DFT results

Q: What does r²SCANh give for Ra<sub>2</sub>GaNbO<sub>6</sub> (space group Fm-3m)?
A: The cell volume (Z = 4) is 542.4 Å³.

Task: estimate the DFT (LDA) result for TaPd (space group P4/mmm).
Answer: cell volume V 30.74 Å³ and number of atoms in the cell 2

Task: estimate the PET-OMat-S (machine-learned potential) result for CdMnSe<sub>2</sub> (space group R3m).
Answer: cell volume (hexagonal axes) 333.2 Å³ and number of formula units Z 3

Q: What does PET-MAD-S 1.6 (machine-learned potential) give for cinnabar-type CdTe (space group P3121)?
A: The cell volume is 188.2 Å³ and the number of atoms in the cell is 6.